First-principles data

When hexagonal RhSi3Y2 (P63/mmc) is calculated with r²SCAN, the plasma frequency is 2.79 eV, the rms Fermi velocity is 4.67 ×10⁵ m/s, the resistivity times mean free path is 31.7 ×10⁻¹⁶ Ω m², the lowest plasma frequency is 2.78 eV, the highest plasma frequency is 2.81 eV and the resistivity times mean free path along best axis is 28.0 ×10⁻¹⁶ Ω m². We ran r²SCAN+rVV10 on Ba6As3O2 (I4/mmm) and found that its plasma frequency is 1.47 eV, its rms Fermi velocity is 2.24 ×10⁵ m/s, its resistivity times mean free path is 57.9 ×10⁻¹⁶ Ω m², its lowest plasma frequency is 0.51 eV, its highest plasma frequency is 1.76 eV and its resistivity times mean free path along best axis is 40.9 ×10⁻¹⁶ Ω m². We ran r²SCAN on tetragonal AgAl3La (I-4m2) and found that its plasma frequency is 4.04 eV, its rms Fermi velocity is 6.74 ×10⁵ m/s, its resistivity times mean free path is 21.7 ×10⁻¹⁶ Ω m², its lowest plasma frequency is 3.32 eV, its highest plasma frequency is 4.35 eV and its resistivity times mean free path along best axis is 20.3 ×10⁻¹⁶ Ω m². We ran r²SCAN on tetragonal Al4FeIr5 (P4/mmm) and found that its plasma frequency is 3.77 eV, its rms Fermi velocity is 6.13 ×10⁵ m/s, its resistivity times mean free path is 25.7 ×10⁻¹⁶ Ω m², its lowest plasma frequency is 2.83 eV, its highest plasma frequency is 4.16 eV and its resistivity times mean free path along best axis is 20.2 ×10⁻¹⁶ Ω m². We ran r²SCAN on Y2CuGa12 (P4/nbm) and found that its plasma frequency is 4.02 eV, its rms Fermi velocity is 8.01 ×10⁵ m/s, its resistivity times mean free path is 27.4 ×10⁻¹⁶ Ω m², its lowest plasma frequency is 2.87 eV, its highest plasma frequency is 4.49 eV and its resistivity times mean free path along best axis is 23.5 ×10⁻¹⁶ Ω m². When orthorhombic Rh3SiY4 (Pmm2) is calculated with r²SCAN, the plasma frequency is 2.24 eV, the rms Fermi velocity is 2.77 ×10⁵ m/s, the resistivity times mean free path is 30.0 ×10⁻¹⁶ Ω m², the lowest plasma frequency is 1.35 eV, the highest plasma frequency is 2.90 eV and the resistivity times mean free path along best axis is 17.5 ×10⁻¹⁶ Ω m². When monoclinic CSc6Se3 (P21/c) is calculated with r²SCAN, the plasma frequency is 1.55 eV, the rms Fermi velocity is 1.68 ×10⁵ m/s, the resistivity times mean free path is 36.6 ×10⁻¹⁶ Ω m², the lowest plasma frequency is 1.45 eV, the highest plasma frequency is 1.72 eV and the resistivity times mean free path along best axis is 29.5 ×10⁻¹⁶ Ω m². When hexagonal Ga3La3Rh2 (P-62m) is calculated with r²SCAN, the plasma frequency is 3.48 eV, the rms Fermi velocity is 3.71 ×10⁵ m/s, the resistivity times mean free path is 16.4 ×10⁻¹⁶ Ω m², the lowest plasma frequency is 2.82 eV, the highest plasma frequency is 4.53 eV and the resistivity times mean free path along best axis is 9.36 ×10⁻¹⁶ Ω m². When monoclinic Ac2BaK3O6 (C2/m) is calculated with r²SCAN, the plasma frequency is 0.75 eV, the rms Fermi velocity is 0.84 ×10⁵ m/s, the resistivity times mean free path is 82.7 ×10⁻¹⁶ Ω m², the lowest plasma frequency is 0.39 eV, the highest plasma frequency is 1.16 eV and the resistivity times mean free path along best axis is 37.8 ×10⁻¹⁶ Ω m². When orthorhombic Cu2Sb2Y (Cmcm) is calculated with r²SCAN, the plasma frequency is 4.19 eV, the rms Fermi velocity is 7.78 ×10⁵ m/s, the resistivity times mean free path is 24.6 ×10⁻¹⁶ Ω m², the lowest plasma frequency is 1.72 eV, the highest plasma frequency is 5.02 eV and the resistivity times mean free path along best axis is 17.8 ×10⁻¹⁶ Ω m². We ran r²SCAN on Pd8Ga2Al (Immm) and found that its plasma frequency is 4.73 eV, its rms Fermi velocity is 6.36 ×10⁵ m/s, its resistivity times mean free path is 15.0 ×10⁻¹⁶ Ω m², its lowest plasma frequency is 4.25 eV, its highest plasma frequency is 5.08 eV and its resistivity times mean free path along best axis is 13.7 ×10⁻¹⁶ Ω m². We ran r²SCAN on YCuAgAl (F-43m) and found that its plasma frequency is 5.00 eV, its rms Fermi velocity is 7.17 ×10⁵ m/s and its resistivity times mean free path is 14.6 ×10⁻¹⁶ Ω m².